yttrium orthoferrite [P6₃cm]
functional: r2SCAN+U
average QTAIM charge of Y: 2.24 e
average QTAIM charge of Fe: 1.87 e
average QTAIM charge of O: -1.37 e